First-principles data

When tantalum niobium carbide (TaNbC$_2$) in I4$_1$/amd, #141 is calculated with DFT-r2SCAN, the net moment is 0.00 μB/formula unit. When intermetallic LuNi$_3$Ga$_2$ in P$\bar{6}$2m, #189 is calculated with DFT-PBE, the net moment is 0.00 μB/formula unit. When intermetallic FeNi$_2$Ir in P4/mmm, #123 is calculated with DFT-r2SCAN, the net moment is 5.34 μB/formula unit. We ran TASK on strontium copper fluoride (SrCuF$_4$) in I4/mcm, #140 (remark: other calculations of this phase find no net moment) and found that its net moment is 1.00 μB/formula unit.